Calculated properties

- X2-Y2SiO5(110), terminated by SiO2 over O, from the bulk band edges: r2SCAN VBM depth below vacuum 7.03 eV
- TaMoS2Se2 [P2/m], sheet, 1 layer: r²SCAN+D3(BJ) cleaving energy 0.46 J/m2
- hexagonal TmZnAl [P63/mmc]: r2SCAN density of states N(E) averaged over approximately E_F ± 0.2 eV 1.823 states/eV per atom, near-E_F spin polarization -73.24 %, largest local spin magnetic moment μ_spin 1.570 μB
- orthorhombic Rb2CaCdSb2 [Ibam]: r²SCAN+rVV10 theoretical direct band gap with SOC 1.34 eV
- orthorhombic Ni3Cu3Zn2 [Pmmm]: r2SCAN 11 component of the elastic stiffness tensor in Voigt notation 226 GPa, 12 component of the elastic stiffness tensor in Voigt notation 136 GPa, 13 component of the elastic stiffness tensor in Voigt notation 162 GPa, 22 component of the elastic stiffness tensor in Voigt notation 232 GPa, 23 component of the elastic stiffness tensor in Voigt notation 153 GPa, 33 component of the elastic stiffness tensor in Voigt notation 208 GPa
- orthorhombic LaPS [Pnma], As substitutional on S, crystallographic site 4c, frac. coords. [0.01, 0.25, 0.31]: HSE06 trap level E_t − E_v (0/1+) 0.23 eV, trap depth E_c − E_t (0/1+) 0.51 eV, trap level E_t − E_v (1-/0) 0.34 eV, trap depth E_c − E_t (1-/0) 0.40 eV
- orthorhombic Ni4Ge3Te [Pmm2]: r2SCAN E_form -0.19 eV per atom
- monoclinic Cu2TiSe3 [C2/m], Ce substitutional on Cu, Wyckoff position 4i (0.04, 0, 0.16), at the chemical potential limit that most favours the defect: r²SCAN with HSE06 band edges (remark: further charges may be stable) formation energy E_f of the defect with charge +3 for a Fermi level at the top of the valence band 0.91 eV, formation energy E_f of the defect with charge +2 for a Fermi level at the top of the valence band 0.83 eV
- monoclinic Sr2Ti2O5 [Cc]: HSE06 largest absolute integrated magnetization in any Ti atomic sphere 0.66 μB
- orthorhombic La2YTe3 [Immm]: r²SCAN+rVV10 lanthanum 5d density of states at the Fermi energy per eV per lanthanum atom 1.00, lanthanum 4f density of states at the Fermi energy per eV per lanthanum atom 0.24, yttrium 4d density of states at the Fermi energy per eV per yttrium atom 0.86, tellurium 5s density of states at the Fermi energy per eV per tellurium atom 0.007, tellurium 5p density of states at the Fermi energy per eV per tellurium atom 0.075
- cubic YbNi4Tl [F-43m]: r2SCAN real permittivity ε′ at 633 nm -11, imaginary part of the dielectric constant at a wavelength of 633 nm 16
- VPtSe4 [C2/m], on the lattice of MnPtSe4: PBEsol+DMFT largest local d moment surviving at long times in the paramagnet 1.619 μB, largest equal-time local magnetic moment of any d shell 2.309 μB, quasi-particle mass in units of the bare band mass 2.959
- cubic SiGeC4N8 [P-43m]: PBEsol (remark: doubtful) m_h* (harmonic average over directions) 1.056 m₀
- hexagonal Ti6CoSn2 [P-62m]: r2SCAN mean atomic volume 17.5 Å³ per atom
- orthorhombic CaY2AgAu2In3 [Amm2]: r2SCAN 44 component of the elastic stiffness tensor in Voigt notation 41.5 GPa, 55 component of the elastic stiffness tensor in Voigt notation 55.6 GPa, 66 component of the elastic stiffness tensor in Voigt notation 51.9 GPa
- tetragonal KNa2SbO4 [I-42m]: PBEsol+D3(BJ) mean atomic volume 15.4 Å³ per atom
- Bi8SeS5 [C2/m]: PET-OMAD-S (machine-learned potential) (remark: doubtful: it includes the strain energy of another functional's geometry) E_form -0.25 eV per atom
- orthorhombic Sr3Al2Ge2 [Immm], Ga as a dilute alloying solute: r2SCAN (remark: it replaces Ge; with a chemical potential of -1.37 eV for the replaced atom) solution energy relative to the elemental solute -0.77 eV
- Sc8As3Se4 [C2/m]: r2SCAN (remark: metallic, and in good metals electrons carry most of the heat) B/G 1.56, longitudinal wave speed c_L 5.74 km s⁻¹, shear sound velocity 3.38 km s⁻¹, average sound velocity 3.74 km s⁻¹, θ_Debye 403 K, κ_min 0.91 W/m·K
- monoclinic Ba2Pt6ZnGe [C2/m]: r2SCAN compression modulus 98 GPa
- monoclinic CaPr2B10O19 [C2]: r2SCAN mean atomic volume 10.2 Å³ per atom
- ScMg4Rh5 [P4/mmm]: r2SCAN scandium 3d density of states at the Fermi energy per eV per scandium atom 0.29, rhodium 4d density of states at the Fermi energy per eV per rhodium atom 0.50
- In2Te3 [Imm2], at 600 K: r²SCAN+rVV10 median group velocity v_g of the heat carriers in the direction of maximum thermal conductivity 1.1 km s⁻¹, median relaxation time of heat-carrying phonons along the highest-κ direction 4.9 ps
- tetragonal CsThPd4Si2P2(001) [P4/mmm], different surface termination: r2SCAN surface formation energy 0.53 J/m2
- ZB InAs, Zr substitutional on In, at the allowed chemical potentials that minimize its formation energy: r²SCAN+rVV10 with HSE06 band edges (remark: further charges may be stable) formation energy E_f of the defect with charge +1 for a Fermi level at the top of the valence band 1.16 eV, formation energy E_f of the defect with charge 0 for a Fermi level at the top of the valence band 1.58 eV
- InSe2 [C2/m]: r²SCAN+rVV10 first-neighbor distance r(Se–Se) 2.36 angstrom, first-neighbor distance r(In–Se) 2.65 angstrom
- tetragonal ZrCoCuSi2 [I-4m2]: r2SCAN first-neighbor distance r(Co–Si) 2.29 angstrom, first-neighbor distance r(Cu–Si) 2.29 angstrom, first-neighbor distance r(Zr–Si) 2.87 angstrom
- YReN2 [Pnma]: revTPSS magnetic moment 0.00 μB per atom
- Ge3SeTe2 [Pmmn]: PBEsol mean atomic volume 24.6 Å³ per atom
- CO2-I(111): r²SCAN+rVV10 VBM depth below vacuum 9.23 eV
- AgZn2InS4 [I-4], temperature: 300, grain: 20: Boltzmann equation in PET-MAD, on a structure that the potential relaxed and DFT didn't wave-like tunneling fraction of κ_L at room temperature from the Boltzmann transport equation with a machine learning potential 3.78 %, 4-phonon scattering normalised by total scattering for heat-transporting modes at room temperature (phonon Boltzmann equation, MLFF) 23.2 %, κ-weighted median phonon MFP (MLIP, BTE, 300 K) 40.2 nm, MLIP lattice thermal conductivity in the a direction at room temperature from the phonon BTE 2.85 W/m·K, lattice contribution to the thermal conductivity along b at room temperature (Boltzmann transport, ML interatomic potential) 2.85 W/m·K, lattice thermal conductivity along the c axis at room temperature (BTE, MLIP) 2.16 W/m·K
- orthorhombic Ho4HgS2 [Cmcm]: r2SCAN compression modulus 84 GPa